- RbInF2Cl2 (space group P4/mmm): HSE lowest photon energy hν with α ≥ 10 μm⁻¹ 6.325 eV, 589 nm reflectivity 4.838 %, index of refraction at 589 nm 1.564, k at 589 nm 0.000, index of refraction at 193 nm 1.787, k at 193 nm 0.164